{"compound": "C12H9Cl4N2O2", "space_group": "P-1", "method": "r²SCAN with spin–orbit coupling", "valence-band spin-splitting energy [meV]": 0.00, "valence-band spin-splitting coefficient α [eV Å]": 0.00, "conduction band spin-splitting energy [meV]": 0.00, "conduction-band spin-splitting coefficient α [eV Å]": 0.00}
{"compound": "CH3NH3C4H5O6", "space_group": "P1", "method": "r²SCAN with spin–orbit coupling", "valence-band spin-splitting energy [meV]": 0.00, "conduction band spin-splitting energy [meV]": 0.00}
{"compound": "Ca3Sn2S7", "space_group": "#173", "method": "r²SCAN with spin–orbit coupling", "valence-band spin-splitting energy [meV]": 0.00, "conduction band spin-splitting energy [meV]": 0.00}
{"compound": "MgZrN2", "space_group": "#166", "method": "r²SCAN with spin–orbit coupling", "valence-band spin-splitting energy [meV]": 0.00, "valence-band spin-splitting coefficient α [eV Å]": 0.00, "conduction band spin-splitting energy [meV]": 0.00, "conduction-band spin-splitting coefficient α [eV Å]": 0.00}
{"compound": "K5GaSn2", "space_group": "#11", "method": "r²SCAN with spin–orbit coupling", "valence-band spin-splitting energy [meV]": 0.00, "valence-band spin-splitting coefficient α [eV Å]": 0.00, "conduction band spin-splitting energy [meV]": 0.00, "conduction-band spin-splitting coefficient α [eV Å]": 0.00}
{"compound": "KNa3MoO5", "space_group": "C2/m", "method": "r²SCAN with spin–orbit coupling", "valence-band spin-splitting energy [meV]": 0.00, "valence-band spin-splitting coefficient α [eV Å]": 0.00, "conduction band spin-splitting energy [meV]": 0.00, "conduction-band spin-splitting coefficient α [eV Å]": 0.00}
{"compound": "C12H20Ge2O2", "space_group": "#14", "method": "r²SCAN with spin–orbit coupling", "valence-band spin-splitting energy [meV]": 0.00, "valence-band spin-splitting coefficient α [eV Å]": 0.00, "conduction band spin-splitting energy [meV]": 0.00, "conduction-band spin-splitting coefficient α [eV Å]": 0.00}
{"compound": "orthorhombic LaYO3", "space_group": "#62", "method": "r²SCAN with spin–orbit coupling", "valence-band spin-splitting energy [meV]": 0.00, "valence-band spin-splitting coefficient α [eV Å]": 0.00, "conduction band spin-splitting energy [meV]": 0.00, "conduction-band spin-splitting coefficient α [eV Å]": 0.00}
{"compound": "NaLiCd2F6", "space_group": "#146", "method": "r²SCAN with spin–orbit coupling", "valence-band spin-splitting energy [meV]": 0.00, "conduction band spin-splitting energy [meV]": 0.00}
{"compound": "Cs4AuBr2Cl", "space_group": "#10", "method": "r²SCAN with spin–orbit coupling", "valence-band spin-splitting energy [meV]": 0.00, "valence-band spin-splitting coefficient α [eV Å]": 0.00, "conduction band spin-splitting energy [meV]": 0.00, "conduction-band spin-splitting coefficient α [eV Å]": 0.00}
{"compound": "FrNaBr2", "space_group": "#129", "method": "r²SCAN with spin–orbit coupling", "valence-band spin-splitting energy [meV]": 0.00, "valence-band spin-splitting coefficient α [eV Å]": 0.00, "conduction band spin-splitting energy [meV]": 0.00, "conduction-band spin-splitting coefficient α [eV Å]": 0.00}
{"compound": "PbBeSi2O6", "space_group": "#15", "method": "r²SCAN with spin–orbit coupling", "valence-band spin-splitting energy [meV]": 0.00, "valence-band spin-splitting coefficient α [eV Å]": 0.00, "conduction band spin-splitting energy [meV]": 0.00, "conduction-band spin-splitting coefficient α [eV Å]": 0.00}
{"compound": "Ga2(SO4)(TeO3)(OH)2", "space_group": "#11", "method": "r²SCAN with spin–orbit coupling", "valence-band spin-splitting energy [meV]": 0.00, "valence-band spin-splitting coefficient α [eV Å]": 0.00, "conduction band spin-splitting energy [meV]": 0.00, "conduction-band spin-splitting coefficient α [eV Å]": 0.00}
{"compound": "Sc(TeO3)F", "space_group": "#52", "method": "r²SCAN with spin–orbit coupling", "valence-band spin-splitting energy [meV]": 0.00, "valence-band spin-splitting coefficient α [eV Å]": 0.00, "conduction band spin-splitting energy [meV]": 0.00, "conduction-band spin-splitting coefficient α [eV Å]": 0.00}
{"compound": "Zn2InSbO6", "space_group": "#15", "method": "r²SCAN with spin–orbit coupling", "valence-band spin-splitting energy [meV]": 0.00, "valence-band spin-splitting coefficient α [eV Å]": 0.00, "conduction band spin-splitting energy [meV]": 0.00, "conduction-band spin-splitting coefficient α [eV Å]": 0.00}
{"compound": "C7H8IN", "space_group": "#19", "method": "r²SCAN with spin–orbit coupling", "valence-band spin-splitting energy [meV]": 0.00, "conduction band spin-splitting energy [meV]": 13}
{"compound": "NbBr2Cl2", "space_group": "Immm", "method": "r²SCAN with spin–orbit coupling", "valence-band spin-splitting energy [meV]": 0.00, "valence-band spin-splitting coefficient α [eV Å]": 0.00, "conduction band spin-splitting energy [meV]": 0.00, "conduction-band spin-splitting coefficient α [eV Å]": 0.00}
{"compound": "Nb15MoO40F", "space_group": "#5", "method": "r²SCAN with spin–orbit coupling", "valence-band spin-splitting energy [meV]": 0.00, "conduction band spin-splitting energy [meV]": 0.00}
{"compound": "C16H18ClNO3", "space_group": "#2", "method": "r²SCAN with spin–orbit coupling", "valence-band spin-splitting energy [meV]": 0.00, "valence-band spin-splitting coefficient α [eV Å]": 0.00, "conduction band spin-splitting energy [meV]": 0.00, "conduction-band spin-splitting coefficient α [eV Å]": 0.00}
{"compound": "C10H10F6N2Ti", "space_group": "#72", "method": "r²SCAN with spin–orbit coupling", "valence-band spin-splitting energy [meV]": 0.00, "valence-band spin-splitting coefficient α [eV Å]": 0.00, "conduction band spin-splitting energy [meV]": 0.00, "conduction-band spin-splitting coefficient α [eV Å]": 0.00}
{"compound": "Ag2P3", "space_group": "C2/m", "method": "r²SCAN with spin–orbit coupling", "valence-band spin-splitting energy [meV]": 0.00, "valence-band spin-splitting coefficient α [eV Å]": 0.00, "conduction band spin-splitting energy [meV]": 0.00, "conduction-band spin-splitting coefficient α [eV Å]": 0.00}
{"compound": "Ag3NbCl2F6", "space_group": "#12", "method": "r²SCAN with spin–orbit coupling", "valence-band spin-splitting energy [meV]": 0.00, "valence-band spin-splitting coefficient α [eV Å]": 0.00, "conduction band spin-splitting energy [meV]": 0.00, "conduction-band spin-splitting coefficient α [eV Å]": 0.00}
{"compound": "Na4CaP6O18", "space_group": "#15", "method": "r²SCAN with spin–orbit coupling", "valence-band spin-splitting energy [meV]": 0.00, "valence-band spin-splitting coefficient α [eV Å]": 0.00, "conduction band spin-splitting energy [meV]": 0.00, "conduction-band spin-splitting coefficient α [eV Å]": 0.00}
{"compound": "KCu2P", "space_group": "#141", "method": "r²SCAN with spin–orbit coupling", "valence-band spin-splitting energy [meV]": 0.00, "valence-band spin-splitting coefficient α [eV Å]": 0.00, "conduction band spin-splitting energy [meV]": 0.00, "conduction-band spin-splitting coefficient α [eV Å]": 0.00}